Computed values

formula & space group & case & method & remark & result \\
\hline
CdZnO2 & Pna21 & N on O's site, site 4a at 0.1 0.14 0.41, in the growth that favours it most & r²SCAN with HSE06 band edges & - & defect formation energy at the valence band maximum (q = +1) 3.13 eV; defect formation energy at the valence band maximum (q = 0) 3.09 eV; defect formation energy at the valence band maximum (q = -1) 4.49 eV \\
BeCN2 & I-4m2 & Be vacancy, in equilibrium with the phases into which the crystal would decompose & r²SCAN with HSE06 band edges & further charges may be stable & defect formation energy at the valence band maximum (q = -1) 4.78 eV; defect formation energy at the valence band maximum (q = -2) 7.00 eV \\
orthoenstatite MgSiO$_3$ & - & N$_{O}$, Wyckoff 8c, x = 0.17, y = 0.2, z = 0.72, in the chemical potential limit that most favors the defect & r²SCAN with HSE06 band edges & further charges may be stable & defect formation energy at the valence band maximum (q = 0) 2.26 eV; defect formation energy at the valence band maximum (q = -1) 5.08 eV \\
skippenite (Bi$_2$TeSe$_2$) & - & Pm$_{Bi}$, growth conditions most conducive to defect formation & r²SCAN+rVV10 with HSE06 band edges & - & defect formation energy at the valence band maximum (q = 0) 0.59 eV \\
Th3P4-type Zr$_3$N$_4$ & - & H$_{i}$, growth conditions most conducive to defect formation & r²SCAN with HSE06 band edges & - & defect formation energy at the valence band maximum (q = +1) 0.68 eV; defect formation energy at the valence band maximum (q = 0) 2.24 eV \\
FeAs2 & Pnnm & O on As's site, in the growth that favours it most & r²SCAN with HSE06 band edges & - & defect formation energy at the valence band maximum (q = +1) 1.81 eV; defect formation energy at the valence band maximum (q = 0) 2.73 eV \\
Ga$_7$AlO$_{12}$ & P$\bar{1}$ & Ga$_{i}$, growth conditions most conducive to defect formation & r²SCAN with HSE06 band edges & further charges may be stable & defect formation energy at the valence band maximum (q = +3) -5.59 eV; defect formation energy at the valence band maximum (q = +1) 1.67 eV \\
RbNa$_2$BO$_3$ & Pmmn & Be$_{B}$, growth conditions most conducive to defect formation & r²SCAN with HSE06 band edges & further charges may be stable & defect formation energy at the valence band maximum (q = 0) -0.04 eV; defect formation energy at the valence band maximum (q = -1) 2.18 eV \\
2H-WSe$_2$ & P6$_3$/mmc & Cr$_{i}$, growth conditions most conducive to defect formation & r²SCAN+rVV10 with HSE06 band edges & further charges may be stable & defect formation energy at the valence band maximum (q = +2) 1.88 eV; defect formation energy at the valence band maximum (q = +1) 1.90 eV \\
GaAlN2 & Pmc21 & interstitial Al, in the growth that favours it most & r²SCAN with HSE06 band edges & further charges may be stable & defect formation energy at the valence band maximum (q = +3) -0.07 eV \\
Sc$_2$WO$_6$ & P4$_2$/mnm & Cl$_{O}$, Wyckoff position 4f (0.29, 0.29, 0), growth conditions most favorable for the defect & r²SCAN with HSE06 band edges & further charges may be stable & defect formation energy at the valence band maximum (q = 0) 2.39 eV \\
Cu$_2$Ga$_2$SeS$_3$ & C2 & Cu$_{Ga}$, growth conditions most conducive to defect formation & r²SCAN with HSE06 band edges & further charges may be stable & defect formation energy at the valence band maximum (q = -2) 2.38 eV \\
2H-YCuO$_2$ & - & Dy$_{Y}$, growth conditions most conducive to defect formation & r²SCAN with HSE06 band edges & further charges may be stable & defect formation energy at the valence band maximum (q = 0) 0.09 eV \\
Ge$_4$SeS$_3$ & P$\bar{1}$ & Se$_{S}$, Wyckoff 2i, x = 0.19, y = 0.21, z = 0.66, growth conditions giving the defect its lowest formation energy & r²SCAN+rVV10 with HSE06 band edges & - & defect formation energy at the valence band maximum (q = 0) 0.02 eV \\
GeAt$_4$O$_{12}$ & P$\bar{1}$ & F$_{O}$, chemical potentials from equilibrium with the compound's decomposition products, position 2i, (x, y, z) = (0.27, 0.11, 0.55) & r²SCAN with HSE06 band edges & - & defect formation energy at the valence band maximum (q = +1) -1.84 eV; defect formation energy at the valence band maximum (q = -1) 3.25 eV \\
Tl$_2$HfSe$_3$ & P2$_1$/m & Nb$_{Hf}$, growth conditions most conducive to defect formation & r²SCAN+rVV10 with HSE06 band edges & - & defect formation energy at the valence band maximum (q = +1) 0.47 eV; defect formation energy at the valence band maximum (q = 0) 0.65 eV; defect formation energy at the valence band maximum (q = -1) 1.29 eV; defect formation energy at the valence band maximum (q = -2) 2.25 eV; defect formation energy at the valence band maximum (q = -3) 3.61 eV \\
AlTaO$_4$ & C2/m & H$_{i}$, growth conditions most conducive to defect formation & r²SCAN with HSE06 band edges & - & defect formation energy at the valence band maximum (q = +1) -2.41 eV; defect formation energy at the valence band maximum (q = -1) 6.36 eV \\
CdSiAsP & I2$_1$2$_1$2$_1$ & C$_{P}$, growth conditions most conducive to defect formation & r²SCAN with HSE06 band edges & - & defect formation energy at the valence band maximum (q = +1) 3.10 eV; defect formation energy at the valence band maximum (q = 0) 2.93 eV; defect formation energy at the valence band maximum (q = -1) 2.95 eV \\
C$_{10}$H$_{12}$CdN$_4$O$_4$ & P$\bar{1}$ & V$_{N}$, chemical potentials from equilibrium with the compound's decomposition products, position 2i, (x, y, z) = (0.23, 0.12, 0.24) & r²SCAN+rVV10 with HSE06 band edges & - & defect formation energy at the valence band maximum (q = +1) 1.98 eV; defect formation energy at the valence band maximum (q = 0) 2.37 eV; defect formation energy at the valence band maximum (q = -1) 4.88 eV \\
K2ZnSb(SH)S3 & P-1 & Sb vacancy, in equilibrium with the phases into which the crystal would decompose & r²SCAN with HSE06 band edges & further charges may be stable & defect formation energy at the valence band maximum (q = -3) 8.02 eV \\
Mg$_5$(BO$_3$)$_3$F & Pnma & Si$_{B}$, defect on 8d at 0.07, 0.58, 0.04, under the growth conditions where it forms most easily & r²SCAN with HSE06 band edges & - & defect formation energy at the valence band maximum (q = +1) -2.90 eV; defect formation energy at the valence band maximum (q = 0) 2.91 eV; defect formation energy at the valence band maximum (q = -1) 7.71 eV \\
Ba2CaWO6 & I4/m & N on O's site, site 4e at 0 0 0.27, in the growth that favours it most & r²SCAN with HSE06 band edges & - & defect formation energy at the valence band maximum (q = +3) -2.08 eV; defect formation energy at the valence band maximum (q = +2) -1.46 eV; defect formation energy at the valence band maximum (q = 0) 2.08 eV; defect formation energy at the valence band maximum (q = -1) 3.87 eV \\
C$_{15}$H$_{13}$F & Cc & O$_{F}$, chemical potentials set by the host's decomposition products & r²SCAN+rVV10 with HSE06 band edges & further charges may be stable & defect formation energy at the valence band maximum (q = 0) 1.03 eV; defect formation energy at the valence band maximum (q = -1) 3.53 eV \\
NaY(PO4)F & C2/m & interstitial O, in the growth that favours it most & r²SCAN with HSE06 band edges & further charges may be stable & defect formation energy at the valence band maximum (q = +2) 1.33 eV; defect formation energy at the valence band maximum (q = +1) 1.92 eV; defect formation energy at the valence band maximum (q = 0) 3.12 eV; defect formation energy at the valence band maximum (q = -1) 6.80 eV \\
sulvanite-type Cu3TaS4 & P-43m & interstitial S, in the growth that favours it most & r²SCAN with HSE06 band edges & - & defect formation energy at the valence band maximum (q = +2) 1.43 eV; defect formation energy at the valence band maximum (q = +1) 0.71 eV; defect formation energy at the valence band maximum (q = 0) 1.33 eV; defect formation energy at the valence band maximum (q = -1) 4.38 eV; defect formation energy at the valence band maximum (q = -2) 6.96 eV \\
Zn$_2$VN$_3$ & Cmc2$_1$ & vanadium on the Zn site, chemical potentials set by the host's decomposition products & r²SCAN with HSE06 band edges & further charges may be stable & defect formation energy at the valence band maximum (q = +3) -3.15 eV; defect formation energy at the valence band maximum (q = +2) -2.06 eV; defect formation energy at the valence band maximum (q = +1) -0.62 eV \\
chalcopyrite CdGeP2 & I-42d & interstitial P, in the growth that favours it most & r²SCAN with HSE06 band edges & - & defect formation energy at the valence band maximum (q = +3) 2.35 eV; defect formation energy at the valence band maximum (q = +1) 1.88 eV; defect formation energy at the valence band maximum (q = 0) 2.70 eV; defect formation energy at the valence band maximum (q = -1) 3.83 eV \\
shandite-type Co$_3$InSnS$_2$ & - & Cl$_{S}$, growth conditions most conducive to defect formation & r²SCAN with HSE06 band edges & - & defect formation energy at the valence band maximum (q = +1) 0.90 eV; defect formation energy at the valence band maximum (q = 0) 1.61 eV \\
Mg$_3$V$_2$O$_8$ & R$\bar{3}$m & Tm$_{Mg}$, growth conditions most conducive to defect formation & r²SCAN with HSE06 band edges & - & defect formation energy at the valence band maximum (q = +1) -1.77 eV; defect formation energy at the valence band maximum (q = 0) 2.21 eV \\
CuAu-ordered Ga2SbAs & P-4m2 & C on As's site, in the growth that favours it most & r²SCAN+rVV10 with HSE06 band edges & - & defect formation energy at the valence band maximum (q = 0) 2.18 eV; defect formation energy at the valence band maximum (q = -1) 2.19 eV \\
Pb$_3$GeO$_5$ & P2$_1$ & H$_{i}$, growth conditions most conducive to defect formation & r²SCAN with HSE06 band edges & - & defect formation energy at the valence band maximum (q = +1) -1.17 eV; defect formation energy at the valence band maximum (q = 0) 2.04 eV; defect formation energy at the valence band maximum (q = -1) 4.08 eV \\
Na$_8$Ga$_2$O$_7$ & P2$_1$/c & H$_{i}$, growth conditions most conducive to defect formation & r²SCAN with HSE06 band edges & - & defect formation energy at the valence band maximum (q = +1) -1.73 eV; defect formation energy at the valence band maximum (q = -1) 4.78 eV \\